First-principles data

Compound, Symmetry, System, Method, Remark, Result
Ti4PdCu, P4/mmm, -, DFT-r2SCAN, -, per-atom electron population of the occupied Ti(3d) states 2.9; occupied Ti 3d band center relative to the Fermi level -1.37 eV; per-atom electron population of the occupied Pd(4d) states 9.3; occupied Pd 4d band center relative to the Fermi level -3.71 eV; per-atom electron population of the occupied Cu(3d) states 9.7; occupied Cu 3d band center relative to the Fermi level -3.48 eV
Mg3Zn2Te5, I-4m2, "ε = +2.25% along [001], all other strain components zero", DFT-PBEsol, -, total (electronic + ionic) dielectric constant 9.6
Ba2AsTaO6, Fm-3m, -, DFT-PBEsol, without LO-TO splitting, highest Γ-point phonon frequency 774 cm^-1
KAgPo, P4/nmm, -, r²SCAN+rVV10, -, potassium electric field gradient (Vzz) 0.39 ×10²¹ V/m²; ηQ(K) 0.00; abs(CQ) for K 0.567 MHz; highest NQR transition frequency for K 0.283 MHz; silver electric field gradient (Vzz) 0.20 ×10²¹ V/m²; ηQ(Ag) 0.00
Hg3STe2, Imm2, -, DFT-r2SCAN, -, V/N 32.2 A^3/atom
PdTiSe2, C2/m, -, r²SCAN+rVV10 shifted to the HSE06 gap, -, 589 nm refractive index for polarization 26° off the c-axis 3.73; refractive index n along [010] at λ = 589 nm 3.39; index of refraction at 21° to the a-axis for a wavelength of 589 nm 3.47
K2SI3Br3, Fmm2, -, PBEsol+D3, -, CBM effective mass 0.29 m₀
BaGeF6 (10-10) [R-3m] covered by Pt3Ge2 (100) [Pnma], -, -, r²SCAN+rVV10, -, shortest nearest-neighbour distance across the interface 2.63 Å; interface dipole 0.29 eV
VMn3, Pm-3m, -, SevenNet-0 (machine-learned potential), -, formation energy from the elements -0.10 eV per atom
In6GaP5As2, Cm, "Te_{As} defect (site 1 of 2), 1 of 6 replaced", DFT (LDA), doubtful: it includes the strain energy of another functional's geometry, substitution energy E_sub 0.78 eV
Bi7Nb3O18, P1, -, DFT-r2SCAN, -, energy separation ΔE to the next valence band 0.04 eV
Fr2AgBiBr5Cl, I4mm, -, DFT-PBEsol, -, "ω_max(Γ) of the simulation cell 210.6 cm^-1; energy of mixing ΔE_mix (reference states: Fr2AgBiCl6 and Fr2AgBiBr6, both in space group Fm-3m) 2.095 meV per atom"
"P4/mmm K2PdCl4(201) on Fm-3m RbH(110), fit 2", -, -, r²SCAN+rVV10 with HSE06 band edges, -, ΔEv (K2PdCl4 relative to RbH) -2.31 eV; ΔEc (K2PdCl4 relative to RbH) -3.17 eV
PbMnNpO5, P-1, -, r²SCAN+U, -, onset of opposite-spin states below the top of the valence band 1.04 eV; energy separation between the spin-up and spin-down conduction band minima 0.47 eV
CaMgSeS, Amm2, -3.6% uniaxial deformation along [010], MACE-MPA-0 (machine-learned potential), -, strain energy per atom 6.379 meV per atom; axial stress under uniaxial loading (tensile positive) -2.365 GPa
TlH2Br3, C2/c, -, r²SCAN+rVV10, -, calculated band gap 4.05 eV
ZrAu2Zn3, P6/mmm, -, DFT-r2SCAN, -, plasma frequency 4.45 eV; root-mean-square Fermi velocity 6.21 ×10⁵ m/s; λ × ρ0 17.0 ×10⁻¹⁶ Ω m²; smallest principal plasma frequency 3.60 eV; ħω_p (max) 5.79 eV; ρλ product along the best axis 11.9 ×10⁻¹⁶ Ω m²
BaPtIn2, Cmcm, -, DFT-r2SCAN, -, shear modulus of elasticity 24.7 GPa; modulus of elasticity 63.8 GPa; Poisson's coefficient ν 0.29; calculated density 8.62 g/cm³; bulk modulus B 46.7 GPa; universal anisotropy index A^U 0.92
HfZr3Ni2Ge2Si2, Cm, -, MACE-MPA-0 (machine-learned potential), -, V/N 16.4 A^3/atom
AgCoF3, P-1, -, r²SCAN+U shifted to the HSE06 gap, -, "E_onset (direct absorption, α = 1/μm) 3.88 eV; calculated absorption onset relative to the band gap 1.08 eV; E_onset (direct absorption, α = 10/μm) 5.32 eV; direct contribution to the absorption coefficient at 589 nm 0.00 per μm; ideal solar cell efficiency η (thickness L = 0.5 μm, direct absorption) 0.7 %"
BaSe (100) [Fm-3m] on a BaMg2Sb2 (10-11) [P-3m1] substrate, -, -, r²SCAN+rVV10 with HSE06 band edges, -, ΔEv (BaSe relative to BaMg2Sb2) -1.64 eV; ΔEc (BaSe relative to BaMg2Sb2) -0.142 eV
Pt3CuAu2, P-3m1, -, DFT-r2SCAN, -, mean interband ε″ (800–2500 nm) 36
BaAgZn2Ga, Imm2, -, vdW-DF3-opt1, -, "near-Fermi-level density of states (DOS, window half-width ≈ 0.2 eV) 0.513 states/eV per atom"
CuCdF4, I4/mcm, -, DFT-HSE06, -, calculated band gap 5.46 eV